DFT results

DFT (r2SCAN) gives hexagonal Ir3Hf5 [P6_3/mcm] an interband ε2 (0.5 eV) of 56, an interband ε2 (0.75 eV) of 36, an interband ε2 (1 eV) of 36, an interband ε2 (1.25 eV) of 32, an interband ε2 (1.5 eV) of 24 and an interband ε2 (2 eV) of 27.
r2SCAN+U gives Fe-langasite Fe3Sr3SbSi2O14 (T = 300 K) a median free path (heat carriers) of 1.9 nm, a median speed (heat carriers) of 1.9 km/s and a median lifetime (heat carriers) of 1.1 ps.
r2SCAN+rVV10 gives monoclinic C13H10I2N2O [C2/c] an electrons per atom (filled shells, C 2p) of 2.7, a band centre from the valence band top (filled shells, C 2p) of -5.00 eV, an electrons per atom (filled shells, H 1s) of 0.7, a band centre from the valence band top (filled shells, H 1s) of -6.44 eV, an electrons per atom (filled shells, O 2p) of 4.7 and a band centre from the valence band top (filled shells, O 2p) of -3.62 eV.
DFT (r2SCAN) predicts that B substituting for Si in sinoite (Si2N2O) has a transition level above valence band (+1/0) of -0.18 eV and a transition level above valence band (0/-1) of 0.60 eV.
DFT (r2SCAN) predicts that orthorhombic Ag4LaSi2 [Cmmm] has an elastic constant (C44) of 59.3 GPa, an elastic constant (C55) of 42.8 GPa and an elastic constant (C66) of 51.6 GPa.
r2SCAN with HSE06 band edges gives a Li interstitial in tetragonal Sr3O5C [I4/mcm] (remark: further charges may be stable) a transition level above valence band (+1/0) of 5.53 eV and a transition level below conduction band (+1/0) of 1.05 eV.
DFT (r2SCAN) gives tetragonal Zn2Zr2Mg [P4/mbm] a shear modulus of 51.4 GPa, a Young's modulus of 131 GPa, a Poisson ratio of 0.27, a density of 5.84 g/cm³, a hydrostatic bulk modulus of 96.6 GPa and a universal anisotropy index of 2.2.
r2SCAN+rVV10 gives monoclinic NpNaBr5 [C2/c] an electron density of states mass of 11 m_e, an effective density of conduction states at 300 K of 9.7e+20 per cm³, a distance to the next conduction band of its spin of 0.03 eV, a hole mass of 10 m_e, a hole density of states mass of 6.2 m_e and an effective density of valence states at 300 K of 3.9e+20 per cm³.
DFT (r2SCAN) gives tetragonal Zn3AuRh2 [P4/mmm] (remark: metallic, and in good metals electrons carry most of the heat) a bulk over shear modulus of 2.76, a longitudinal sound speed of 4.63 km/s, a transverse sound speed of 2.29 km/s, a mean sound speed of 2.57 km/s, a Debye temperature of 317 K and a minimum lattice thermal conductivity of 0.88 W/(m K).
DFT (r2SCAN) predicts that hexagonal VTa2B6 [P6/mmm] has an energy of formation of -0.7 eV/atom.
DD-RSH-CAM with spin-orbit coupling gives Ba2Sr3(BO3)3Cl [Pnma] a theoretical band gap of 7.5 eV.
DFT (r2SCAN) gives monoclinic Tl2Mg(SeO4)2·6H2O [P2_1/c] a mean on site force constant (Tl) of 27 N/m, a mean on site force constant (Mg) of 187 N/m, a mean on site force constant (H) of 259 N/m, a mean on site force constant (Se) of 929 N/m and a mean on site force constant (O) of 382 N/m.
DFT (r2SCAN) gives tetragonal AlMg [P4/mmm] a bulk modulus of 60 GPa.
HSE06 with spin–orbit coupling gives holes in La2Ti2SiO9 [C2/m] a Seebeck coefficient at 300 K (doping 1e+18 per cm³) of 673 μV/K, a Seebeck coefficient at 300 K (doping 1e+19 per cm³) of 474 μV/K, a Seebeck coefficient at 300 K (doping 1e+20 per cm³) of 276 μV/K and a Seebeck coefficient at 300 K (doping 1e+21 per cm³) of 82 μV/K.
r2SCAN+U predicts that MnZr2TaO8 [C2/m] has a highest phonon frequency of 850 cm-1, a mean phonon frequency of 356 cm-1, a Debye temperature of the mean phonon frequency of 684 K, a zero point energy of 66.3 meV/atom and an isochoric specific heat at 298 K of 0.420 J/(g K).
DFT (r2SCAN) gives tetragonal Pt4PdNi [P4/mmm] an absorption of a small sphere in water (400 to 700 nm) of 13 μm²/μm³ and an absorption of a small sphere in water (700 to 1350 nm) of 2.4 μm²/μm³.
DFT (PBEsol) gives RbGeCl3 [Amm2] a mean electron mass of 0.15 m_e.
As measured, Y2S3 (P21/m) has a formation enthalpy of -1180 kJ/mol (298 K). DFT (PBEsol) predicts that delta-Y2S3 has an energy of formation of -2.1 eV/atom.
TM gives the (010) surface of WAlO4 [P21/c] (4.5 Å film) (remark: doubtful: it includes the strain energy of another functional's geometry) a surface energy of 1.2 J/m2.
r2SCAN+rVV10 predicts that C4H6N2O [Fdd2] has an electrons per atom (filled shells, N 2p) of 3.4 and a band centre from the valence band top (filled shells, N 2p) of -6.25 eV.
DFT (r2SCAN) gives MgAgP [P63/mmc] an interband ε2 (0.5 eV) of 7.4, an interband ε2 (0.75 eV) of 7.3, an interband ε2 (1 eV) of 7.9, an interband ε2 (1.25 eV) of 6.0, an interband ε2 (1.5 eV) of 7.0 and an interband ε2 (2 eV) of 16.
HSE06 with spin–orbit coupling gives hole-type charge carriers in olivine-type SnMg2S4 a highest power factor over relaxation time (300 K) of 13 ×10¹⁰ W/(m K² s), a highest power factor over relaxation time (600 K) of 30 ×10¹⁰ W/(m K² s) and a highest power factor over relaxation time (900 K) of 40 ×10¹⁰ W/(m K² s).
DFT (r2SCAN) predicts that orthorhombic IrFe5 [Cmmm] has a nearest neighbours (Fe–Fe) of 2.45 Å and a nearest neighbours (Fe–Ir) of 2.53 Å.
hybrid DFT (HSE06) predicts that monoclinic C15H10KNO5 [P2_1] has a theoretical band gap of 2.9 eV.